At the r²SCAN level, Mg<sub>2</sub>Hf<sub>3</sub>Zn<sub>2</sub> (space group #65) shows a C<sub>abs</sub>/V of a small sphere in water (400–700 nm) of 13 μm²/μm³ and a C<sub>abs</sub>/V of a small sphere in water (700–1350 nm) of 3.5 μm²/μm³.

According to r²SCAN, Hf<sub>2</sub>In (space group #140) has a calculated density of 11.72 g/cm^3, an E<sub>hull</sub> (compound itself excluded from the hull) of 114 meV atom⁻¹, an E<sub>coh</sub> of 5.15 eV/atom and a N(E<sub>F</sub>) of 0.80 per eV per atom.

At the r²SCAN level, V4Mn3Ga (space group Pmmm) shows a mean V Bader volume of 11.9 Å³, a mean Mn Bader volume of 15.1 Å³ and a mean Ga Bader volume of 17.1 Å³.

According to r²SCAN, FeIr5 (space group P-62m) has a shear modulus of 146 GPa, an elastic modulus of 380 GPa, a Poisson coefficient of 0.31, a calculated density of 20.2 g/cm^3, a bulk modulus of elasticity of 326 GPa and a universal anisotropic index of 0.17.

At the r2SCAN+rVV10 level, TlNbOI<sub>4</sub> (space group #5) shows an electron effective mass along the c axis of 0.30 m_e and an electron effective mass along the b axis of 1.4 m_e.

According to r2SCAN+rVV10, Cs<sub>3</sub>Ac<sub>2</sub>NpTe<sub>6</sub> (space group #12) has an E<sub>coh</sub> of 4.16 eV/atom, a calculated density of 5.82 g/cm^3 and a spin-orbit-corrected formation energy per atom of -1.624 eV/atom.

According to HSE, LiTlInF<sub>6</sub> (space group #149) has a calculated E<sub>g</sub> (direct) of 1.50 eV.

According to r²SCAN, ZnRh<sub>2</sub>O<sub>4</sub> (space group #227) has a vibrational Helmholtz energy A<sub>vib</sub> at 50 K of 72 meV atom⁻¹, a vibrational Helmholtz energy A<sub>vib</sub> at 100 K of 70 meV atom⁻¹, a vibrational Helmholtz energy A<sub>vib</sub> at 200 K of 64 meV atom⁻¹, a vibrational Helmholtz energy A<sub>vib</sub> at 298 K of 50 meV atom⁻¹, a vibrational Helmholtz energy A<sub>vib</sub> at 600 K of -27 meV atom⁻¹ and a vibrational Helmholtz energy A<sub>vib</sub> at 1000 K of -184 meV atom⁻¹.

According to r2SCAN with HSE06 band edges, P vacancy in MgHgSi2P4 (space group I-4) (in the growth that favours it most) (remark: further charges may be stable) has a ΔE<sub>f</sub>(q = -3) with the Fermi energy at the VBM of 8.18 eV.

According to r²SCAN, La2(SeO3)3 (space group P-1) has a La 5d orbital occupancy per atom of 1.1, an occupied La 5d band center relative to the valence band maximum of -3.10 eV, a La 4f orbital occupancy per atom of 0.2, an occupied La 4f band center relative to the valence band maximum of -2.01 eV, a Se 4p orbital occupancy per atom of 2.1 and an occupied Se 4p band center relative to the valence band maximum of -4.60 eV.

According to r²SCAN, CoNi2RhIr (space group P21/m) has an elastic constant C<sub>11</sub> of 357 GPa, an elastic constant C<sub>12</sub> of 199 GPa, an elastic constant C<sub>13</sub> of 155 GPa, an elastic constant C<sub>22</sub> of 339 GPa, an elastic constant C<sub>23</sub> of 173 GPa and an elastic constant C<sub>33</sub> of 410 GPa.

According to r²SCAN, α-Gd<sub>2</sub>S<sub>3</sub> (T/K = 600) has an a-axis lattice thermal conductivity of a single 100 nm grain of 0.97 W/m-K, a b-axis κ<sub>ph</sub> within one 100 nm crystallite of 1.6 W/m-K and a κ<sub>L</sub> ∥ c (within one 100 nm grain) of 0.85 W/m-K.